Computed values

Q: What does r²SCAN shifted to the HSE06 gap give for rhombohedral SrCaNF in R3m?
A: The no(589 nm) is 2.22 and the refractive index for 589 nm light polarised parallel to the c-axis is 2.13.

Q: What does r²SCAN+rVV10 give for trigonal CaMn8S16 in P-3m1 (at 300 K)?
A: The median mean free path of heat-carrying phonons is 32 nm, the κ-weighted median phonon speed is 2.9 km s⁻¹ and the median phonon scattering time for heat-carrying modes is 10 ps.

Task: estimate the time-dependent r²SCAN result for orthorhombic Re2IrB6 in Pmmn.
Answer: main EELS peak energy (TDDFT) 27.7 eV

Q: What does r²SCAN+rVV10 give for trigonal HfP2O6F2 in P-3m1?
A: The elastic tensor component C11 is 181 GPa, the elastic tensor component C12 is 46.8 GPa, the elastic tensor component C13 is 16.7 GPa, the elastic tensor component C33 is 17.2 GPa, the elastic tensor component C44 is 29.1 GPa and the elastic tensor component C14 is -15.3 GPa.